Simulation summary

1. monoclinic C14H6S4 in C2/c: HSE06 computed smallest valence-to-conduction band separation at the same k-point 2.89 eV, computed SOC-corrected band gap 2.84 eV
2. monoclinic CaSc2HfTe6 in C2/m: HSE06 computed smallest valence-to-conduction band separation at the same k-point 1.88 eV